Computed values

Q: What does hybrid DFT (HSE06) give for Ba$_4$BiGe (space group C2/c)?
A: The calculated bandgap energy is 0.00 eV.

Q: What does DFT (r2SCAN) give for AuCu$_3$O$_8$Rb$_4$ (space group Cm)?
A: The mixing energy relative to RbCuO$_2$ and RbAuO$_2$ in the Cmcm structure is 5.266 meV/atom.

Q: What does DFT (r2SCAN) give for an isolated O solute atom in AlN$_4$Ti$_3$ (space group Pm$\bar{3}$m)?
A: The heat of solution of oxygen on the nitrogen sublattice is -4.54 eV, the solution energy of O on the N site at saturation is 0.69 eV and the misfit volume of substitutional oxygen on the nitrogen sublattice is 1.0 Å³.

Q: What does r2SCAN+rVV10 give for Br$_8$CsTl$_3$ (space group P$\bar{3}$m1)?
A: The electron effective mass in the ab plane is 0.29 m₀ and the electron effective mass along the c axis is 2.6 m₀.